First-principles data

[r2SCAN] calcium rhodium iridium phosphide (CaRhIrP2) (P3_221): cohesive energy with spin-orbit coupling = 5.17 eV/atom
[r2SCAN+rVV10] yttrium platinum sulfide (Y8PtS3) (P6_3mc): cohesive energy with spin-orbit coupling = 5.40 eV/atom
[r2SCAN] lanthanum iridium fluoride (LaIrF6) (P-31c): cohesive energy with spin-orbit coupling = 4.89 eV/atom
[r2SCAN+rVV10] WF6 (Pnma): cohesive energy with spin-orbit coupling = 4.81 eV/atom
[r2SCAN] NaOsF8 (P4/nmm): cohesive energy with spin-orbit coupling = 3.58 eV/atom